formula	space group	method	result
TiGeSe4	Cmc2_1, #36	r²SCAN+rVV10	average partial charge on titanium by Bader partitioning 1.62 e; average partial charge on germanium by Bader partitioning 0.62 e; average partial charge on selenium by Bader partitioning -0.56 e
Pd2Cu3Au	P4/mmm, #123	r2SCAN meta-GGA	average partial charge on palladium by Bader partitioning -0.26 e; average partial charge on copper by Bader partitioning 0.29 e; average partial charge on gold by Bader partitioning -0.35 e
LaCrO3	R-3c	r²SCAN+U	average partial charge on lanthanum by Bader partitioning 2.14 e; average partial charge on chromium by Bader partitioning 1.86 e; average partial charge on oxygen by Bader partitioning -1.33 e
AgPdCl6	C2/c, #15	r²SCAN+rVV10	average partial charge on silver by Bader partitioning 0.85 e; average partial charge on palladium by Bader partitioning 1.04 e; average partial charge on chlorine by Bader partitioning -0.31 e
ordered W0.75Mo0.25Te0.5SeS0.5	P3m1, #156	r²SCAN+rVV10	average partial charge on tungsten by Bader partitioning 1.11 e; average partial charge on molybdenum by Bader partitioning 1.07 e; average partial charge on tellurium by Bader partitioning -0.31 e; average partial charge on selenium by Bader partitioning -0.56 e; average partial charge on sulfur by Bader partitioning -0.76 e
Sr5Ga4	C2/m, #12	r2SCAN meta-GGA	average partial charge on strontium by Bader partitioning 1.24 e; average partial charge on gallium by Bader partitioning -1.55 e
monoclinic Ba2CuSi2O7	-	r2SCAN meta-GGA	average partial charge on barium by Bader partitioning 1.65 e; average partial charge on copper by Bader partitioning 1.21 e; average partial charge on silicon by Bader partitioning 3.30 e; average partial charge on oxygen by Bader partitioning -1.59 e
C3H4FeO5	Pc	r²SCAN+U+rVV10	average partial charge on iron by Bader partitioning 1.54 e; average partial charge on hydrogen by Bader partitioning 0.19 e; average partial charge on carbon by Bader partitioning 1.32 e; average partial charge on oxygen by Bader partitioning -1.25 e
La6Ir2AsSe3	C2/m, #12	r²SCAN+rVV10	average partial charge on lanthanum by Bader partitioning 1.59 e; average partial charge on iridium by Bader partitioning -1.87 e; average partial charge on arsenic by Bader partitioning -1.69 e; average partial charge on selenium by Bader partitioning -1.36 e
rock-salt RbBr	Fm-3m, #225	r²SCAN+rVV10	average partial charge on rubidium by Bader partitioning 0.84 e; average partial charge on bromine by Bader partitioning -0.84 e
Nb2Pt3S8	Pbam, #55	r2SCAN meta-GGA	average partial charge on platinum by Bader partitioning 0.20 e; average partial charge on niobium by Bader partitioning 1.90 e; average partial charge on sulfur by Bader partitioning -0.55 e
γ2′-AuCd	-	r2SCAN meta-GGA	average partial charge on gold by Bader partitioning -0.55 e; average partial charge on cadmium by Bader partitioning 0.55 e
La2Pt	Pnma, #62	r2SCAN meta-GGA	average partial charge on lanthanum by Bader partitioning 1.15 e; average partial charge on platinum by Bader partitioning -2.31 e
Mg3Pt4Al	P4/mmm, #123	r2SCAN meta-GGA	average partial charge on magnesium by Bader partitioning 1.62 e; average partial charge on platinum by Bader partitioning -1.77 e; average partial charge on aluminum by Bader partitioning 2.23 e
Rb4PbO4	P-1, #2	r2SCAN meta-GGA	average partial charge on rubidium by Bader partitioning 0.83 e; average partial charge on lead by Bader partitioning 1.77 e; average partial charge on oxygen by Bader partitioning -1.27 e
Co4NiAl5	P4/mmm	r2SCAN meta-GGA	average partial charge on cobalt by Bader partitioning -2.04 e; average partial charge on nickel by Bader partitioning -1.80 e; average partial charge on aluminum by Bader partitioning 2.00 e
RbCa2NpO6	R3, #146	r2SCAN meta-GGA	average partial charge on rubidium by Bader partitioning 0.85 e; average partial charge on calcium by Bader partitioning 1.61 e; average partial charge on neptunium by Bader partitioning 2.87 e; average partial charge on oxygen by Bader partitioning -1.16 e
W2Rh9Zn	P4/mmm	r2SCAN meta-GGA	average partial charge on tungsten by Bader partitioning 1.16 e; average partial charge on rhodium by Bader partitioning -0.31 e; average partial charge on zinc by Bader partitioning 0.48 e
La8Sn5Te	I-4	r2SCAN meta-GGA	average partial charge on lanthanum by Bader partitioning 1.33 e; average partial charge on tin by Bader partitioning -1.85 e; average partial charge on tellurium by Bader partitioning -1.45 e
C9H8Cl2O	P2_1/c, #14	r²SCAN+rVV10	average partial charge on carbon by Bader partitioning 0.11 e; average partial charge on hydrogen by Bader partitioning 0.08 e; average partial charge on oxygen by Bader partitioning -1.19 e; average partial charge on chlorine by Bader partitioning -0.22 e
SrPt2InSn	P4/nmm, #129	r2SCAN meta-GGA	average partial charge on strontium by Bader partitioning 1.46 e; average partial charge on platinum by Bader partitioning -1.26 e; average partial charge on indium by Bader partitioning 0.48 e; average partial charge on tin by Bader partitioning 0.57 e
SrPtCl6	C2/c, #15	r²SCAN+rVV10	average partial charge on strontium by Bader partitioning 1.66 e; average partial charge on platinum by Bader partitioning 1.06 e; average partial charge on chlorine by Bader partitioning -0.45 e
Pt4CuZn8	Pmm2, #25	r2SCAN meta-GGA	average partial charge on platinum by Bader partitioning -0.86 e; average partial charge on copper by Bader partitioning 0.02 e; average partial charge on zinc by Bader partitioning 0.43 e
C16H10HgN4O2	P-1, #2	r²SCAN+rVV10	average partial charge on mercury by Bader partitioning 0.98 e; average partial charge on carbon by Bader partitioning 0.37 e; average partial charge on oxygen by Bader partitioning -1.24 e; average partial charge on nitrogen by Bader partitioning -1.27 e; average partial charge on hydrogen by Bader partitioning 0.07 e
TiNi6Zn3	P21/m	r2SCAN meta-GGA	average partial charge on titanium by Bader partitioning 1.40 e; average partial charge on nickel by Bader partitioning -0.35 e; average partial charge on zinc by Bader partitioning 0.23 e
CrGeIrO6	P4_2nm, #102	r²SCAN+U	average partial charge on chromium by Bader partitioning 1.98 e; average partial charge on germanium by Bader partitioning 2.55 e; average partial charge on iridium by Bader partitioning 2.06 e; average partial charge on oxygen by Bader partitioning -1.10 e
NaMnCrF6	P321, #150	r²SCAN+U	average partial charge on sodium by Bader partitioning 0.91 e; average partial charge on manganese by Bader partitioning 1.67 e; average partial charge on chromium by Bader partitioning 2.05 e; average partial charge on fluorine by Bader partitioning -0.77 e
Ba2Ru2As2N	C2/m, #12	r2SCAN meta-GGA	average partial charge on barium by Bader partitioning 1.27 e; average partial charge on ruthenium by Bader partitioning 0.08 e; average partial charge on arsenic by Bader partitioning -0.75 e; average partial charge on nitrogen by Bader partitioning -1.19 e
CsPr(SO4)2	Pnna, #52	r2SCAN meta-GGA	average partial charge on cesium by Bader partitioning 0.93 e; average partial charge on praseodymium by Bader partitioning 2.39 e; average partial charge on sulfur by Bader partitioning 4.07 e; average partial charge on oxygen by Bader partitioning -1.43 e
LiMgBrCl2	P2_1/m, #11	r²SCAN+rVV10	average partial charge on lithium by Bader partitioning 0.91 e; average partial charge on magnesium by Bader partitioning 1.73 e; average partial charge on bromine by Bader partitioning -0.87 e; average partial charge on chlorine by Bader partitioning -0.89 e
Sr4Co3C5	P-1, #2	r2SCAN meta-GGA	average partial charge on strontium by Bader partitioning 1.40 e; average partial charge on cobalt by Bader partitioning -0.13 e; average partial charge on carbon by Bader partitioning -1.04 e
ZrPt2Cu2	C2/m, #12	r2SCAN meta-GGA	average partial charge on zirconium by Bader partitioning 1.82 e; average partial charge on platinum by Bader partitioning -0.92 e; average partial charge on copper by Bader partitioning 0.02 e